{"compound": "Sr2Sb", "space_group": "I4/mmm", "method": "PBEsol", "cell volume (Z = 4) [Å³]": 433.1, "volume per atom [Å³]": 36.09}
{"compound": "Ca2YbCu2O4Br2", "space_group": "I4/mmm", "method": "r²SCAN+rVV10", "cell volume (Z = 2) [Å³]": 344.7, "volume per atom [Å³]": 15.67}
{"compound": "BaO4IBr", "space_group": "Aea2", "method": "SevenNet-l3i5 (machine-learned potential)", "cell volume [Å³]": 648.7, "number of formula units Z": 4}
{"compound": "CuPt3Co4O8", "space_group": "R-3m", "method": "PBEsol", "unit cell volume (hexagonal axes, Z = 3) [Å³]": 478.6}
{"compound": "KBiO3", "space_group": "R-3c", "method": "SevenNet-l3i5 (machine-learned potential)", "unit-cell volume (hexagonal axes) [Å³]": 465.1, "number of formula units Z": 6}
{"compound": "MnPtSeS3", "space_group": "Pm", "method": "SCAN+rVV10", "remark": "not the ground state", "volume of the conventional unit cell (Z = 1) [Å³]": 116.4, "volume per atom [Å³]": 19.41}
{"compound": "NaLi2CuS2", "space_group": "Ibam", "method": "r2SCAN", "volume of the unit cell [Å³]": 429.6, "number of atoms in the cell": 24, "volume per atom [Å³]": 17.90}
{"compound": "hcp Au", "method": "WC", "unit cell volume [Å³]": 34.34, "number of atoms in the cell": 2}
{"compound": "chalcopyrite ZnGeSb2", "method": "mBEEF", "unit cell volume [Å³]": 456.3, "number of formula units Z": 4, "volume per atom [Å³]": 28.52}
{"compound": "GeSe2O6", "space_group": "P2_1/c", "method": "SevenNet-l3i5 (machine-learned potential)", "cell volume (18 atoms) [Å³]": 252.6}
{"compound": "GaAlNSb", "space_group": "Pmn21", "method": "HSE06", "unit cell volume (Z = 2) [Å³]": 151.0, "volume per atom [Å³]": 18.88}
{"compound": "scheelite-type YVO4", "method": "PBE+U", "cell volume [Å³]": 291.7, "number of atoms in the cell": 24}
{"compound": "ScGa3O6", "space_group": "R3", "method": "PBE", "volume of the conventional unit cell (hexagonal axes) [Å³]": 317.3, "number of formula units Z": 3}
{"compound": "CsCl-type GaRu", "method": "revPBE", "unit cell volume [Å³]": 28.56, "number of formula units Z": 1}
{"compound": "SnSiGe2", "space_group": "P3m1", "method": "PET-OMat-S (machine-learned potential)", "unit cell volume [Å³]": 207.5, "number of atoms in the cell": 8, "volume per atom [Å³]": 25.94}
{"compound": "Ir3Zn", "space_group": "P-6m2", "method": "MACE-MPA-0 (machine-learned potential)", "cell volume [Å³]": 57.49, "number of atoms in the cell": 4}